Boltzmann equation in r2SCAN+rVV10 run on BiCuOSe in P4/nmm, temperature: 300 finished: mean fractional phonon linewidth at T = 300 K from r²SCAN Boltzmann transport calculations = 13.81 %
Boltzmann equation in r2SCAN run on orthorhombic RbZnAuTe2 in #57, temperature: 300 finished: mean fractional phonon linewidth at T = 300 K from r²SCAN Boltzmann transport calculations = 8.50 %